At the DFT-r2SCAN level, Ag2Zn3 (R-3m) shows an energy above the convex hull of 45 meV/atom, an E_coh of 2.04 eV per atom, a DOS at the Fermi level of 0.26 per eV per atom, a γ_band of 3.10 mJ/(mol K²) and a theoretical density of 8.84 g/cm3.
According to DFT-r2SCAN, tetragonal CoNi3 (#129) has an energy above the convex hull of 16 meV/atom, an E_coh of 4.67 eV per atom, a DOS at the Fermi level of 1.05 per eV per atom, a γ_band of 9.96 mJ/(mol K²) and a theoretical density of 9.22 g/cm3.
At the DFT-r2SCAN level, monoclinic Ba2Pd6PtSb (#12) shows an energy above the convex hull of 51 meV/atom, an E_coh of 4.26 eV per atom, a DOS at the Fermi level of 0.40 per eV per atom, a γ_band of 9.4 mJ/(mol K²), a theoretical density of 8.95 g/cm3 and a formation enthalpy with spin-orbit coupling of -0.557 eV per atom.
At the DFT-r2SCAN level, Ba12IrAu6 (R-3) shows an energy above the convex hull of 4 meV/atom, an E_coh of 3.31 eV per atom, a DOS at the Fermi level of 0.61 per eV per atom, a γ_band of 27.2 mJ/(mol K²), a theoretical density of 6.14 g/cm3 and a formation enthalpy with spin-orbit coupling of -0.555 eV per atom.
According to DFT-r2SCAN, trigonal Hf3GaCN (#164) has an energy above the convex hull of 66 meV/atom, an E_coh of 6.90 eV per atom, a DOS at the Fermi level of 0.30 per eV per atom, a γ_band of 4.20 mJ/(mol K²), a theoretical density of 12.01 g/cm3 and a formation enthalpy with spin-orbit coupling of -1.181 eV per atom.
According to DFT-r2SCAN, Fe3Co7 (C2/m) has an energy above the convex hull of 17 meV/atom, an E_coh of 4.82 eV per atom, a DOS at the Fermi level of 0.71 per eV per atom, a γ_band of 16.6 mJ/(mol K²) and a theoretical density of 8.57 g/cm3.
According to r2SCAN+rVV10, hexagonal Ba4IrCuZn2 (#187) has an energy above the convex hull of 19 meV/atom, an E_coh of 3.19 eV per atom, a DOS at the Fermi level of 0.58 per eV per atom, a γ_band of 10.88 mJ/(mol K²), a theoretical density of 5.34 g/cm3 and a formation enthalpy with spin-orbit coupling of -0.183 eV per atom.
According to DFT-r2SCAN, orthorhombic ScAu5Zn6 (#71) has an energy above the convex hull of 66 meV/atom, an E_coh of 2.80 eV per atom, a DOS at the Fermi level of 0.28 per eV per atom, a γ_band of 8.0 mJ/(mol K²), a theoretical density of 12.23 g/cm3 and a formation enthalpy with spin-orbit coupling of -0.312 eV per atom.
According to DFT-r2SCAN, Ni2AuGa2 (P4/mbm) has an energy above the convex hull of 69 meV/atom, an E_coh of 3.93 eV per atom, a DOS at the Fermi level of 0.40 per eV per atom, a γ_band of 4.75 mJ/(mol K²), a theoretical density of 11.29 g/cm3 and a formation enthalpy with spin-orbit coupling of -0.258 eV per atom.
At the DFT-r2SCAN level, ScAgZn (P63/mmc) shows an energy above the convex hull of 63 meV/atom, an E_coh of 3.08 eV per atom, a DOS at the Fermi level of 0.52 per eV per atom, a γ_band of 3.66 mJ/(mol K²) and a theoretical density of 6.69 g/cm3.
According to r2SCAN+rVV10, monoclinic La4CSe2S (#10) has an energy above the convex hull of 8 meV/atom, an E_coh of 5.98 eV per atom, a DOS at the Fermi level of 0.34 per eV per atom, a γ_band of 6.40 mJ/(mol K²) and a theoretical density of 6.12 g/cm3.
According to DFT-r2SCAN, tetragonal SrCu2AlS4 (#121) has an energy above the convex hull of 54 meV/atom, an E_coh of 4.25 eV per atom, a DOS at the Fermi level of 0.34 per eV per atom, a γ_band of 6.48 mJ/(mol K²) and a theoretical density of 3.89 g/cm3.